Simulation summary

Formula  Space group  Functional  Result
CaMgGa  Pnma  r2SCAN  Mg–Ga nearest-neighbor distance 2.80 angstrom; Ca–Ga nearest-neighbor distance 3.23 angstrom
monoclinic Co3Se4  -  r2SCAN  Co–Se nearest-neighbor distance 2.36 angstrom
ScIrAs  P-62m  r2SCAN  Ir–As nearest-neighbor distance 2.50 angstrom; Sc–As nearest-neighbor distance 2.75 angstrom
CeSe4Cl6  P-1  r2SCAN+rVV10  Se–Se nearest-neighbor distance 2.31 angstrom; Ce–Cl nearest-neighbor distance 2.56 angstrom
SrMg22Zn6  Fm-3m  r2SCAN  Mg–Zn nearest-neighbor distance 2.68 angstrom; Mg–Mg nearest-neighbor distance 2.93 angstrom; Sr–Mg nearest-neighbor distance 3.38 angstrom
YSF  R-3m  r2SCAN  Y–F nearest-neighbor distance 2.33 angstrom; Y–S nearest-neighbor distance 2.73 angstrom
C12H11ClN4O4  P-1  r2SCAN+rVV10  H–N nearest-neighbor distance 1.02 angstrom; H–O nearest-neighbor distance 1.05 angstrom; C–H nearest-neighbor distance 1.08 angstrom; O–N nearest-neighbor distance 1.22 angstrom; C–O nearest-neighbor distance 1.23 angstrom; C–N nearest-neighbor distance 1.31 angstrom
Ti2VIr5  Pbam  r2SCAN  V–Ir nearest-neighbor distance 2.55 angstrom; Ti–Ir nearest-neighbor distance 2.64 angstrom
Fr2FeSe2  Ibam  r2SCAN+rVV10  Fe–Se nearest-neighbor distance 2.48 angstrom; Fr–Se nearest-neighbor distance 3.58 angstrom
La4GeSb2Se  P2/m  r2SCAN+rVV10  La–Ge nearest-neighbor distance 3.09 angstrom; La–Se nearest-neighbor distance 3.14 angstrom; La–Sb nearest-neighbor distance 3.21 angstrom
Co3W(PO4)6  P1  r2SCAN+U  P–O nearest-neighbor distance 1.50 angstrom; W–O nearest-neighbor distance 1.88 angstrom; Co–O nearest-neighbor distance 1.90 angstrom
AuSn3P  P21/m  r2SCAN+rVV10  Sn–P nearest-neighbor distance 2.56 angstrom; Au–Sn nearest-neighbor distance 2.75 angstrom
KH2AsO4  I-42d  r2SCAN  H–O nearest-neighbor distance 1.20 angstrom; As–O nearest-neighbor distance 1.69 angstrom; K–O nearest-neighbor distance 2.80 angstrom
Y3Ag3Ge2Si  P-62m  r2SCAN  Ag–Si nearest-neighbor distance 2.72 angstrom; Ag–Ge nearest-neighbor distance 2.74 angstrom; Y–Si nearest-neighbor distance 2.96 angstrom
double perovskite Sr2NiUO6  -  r2SCAN+U  U–O nearest-neighbor distance 2.08 angstrom; Ni–O nearest-neighbor distance 2.09 angstrom; Sr–O nearest-neighbor distance 2.53 angstrom
Ca4Pd2Zn3  C2/m  r2SCAN  Pd–Zn nearest-neighbor distance 2.58 angstrom; Ca–Pd nearest-neighbor distance 2.88 angstrom
Sr4AgF10  R-3m  r2SCAN  Ag–F nearest-neighbor distance 2.13 angstrom; Sr–F nearest-neighbor distance 2.36 angstrom
ZnBeGe2N4  I-4  r2SCAN  Be–N nearest-neighbor distance 1.80 angstrom; Ge–N nearest-neighbor distance 1.86 angstrom; Zn–N nearest-neighbor distance 2.00 angstrom
AcMgReO6  P312  r2SCAN  Re–O nearest-neighbor distance 1.87 angstrom; Mg–O nearest-neighbor distance 2.05 angstrom; Ac–O nearest-neighbor distance 2.52 angstrom
CaSnI4  C2/m  r2SCAN+rVV10  Ca–I nearest-neighbor distance 3.13 angstrom; Sn–I nearest-neighbor distance 3.18 angstrom
LiSrPd  P4/nmm  r2SCAN  Li–Pd nearest-neighbor distance 2.76 angstrom; Sr–Pd nearest-neighbor distance 3.14 angstrom
Sc6CoCu  I4/mmm  r2SCAN  Sc–Co nearest-neighbor distance 2.76 angstrom; Sc–Cu nearest-neighbor distance 2.76 angstrom; Sc–Sc nearest-neighbor distance 3.11 angstrom
Mn3OF5  P-1  r2SCAN+U  Mn–O nearest-neighbor distance 1.89 angstrom; Mn–F nearest-neighbor distance 2.03 angstrom
NaUICl4  C2/m  r2SCAN+U  U–Cl nearest-neighbor distance 2.57 angstrom; Na–Cl nearest-neighbor distance 2.74 angstrom; U–I nearest-neighbor distance 3.11 angstrom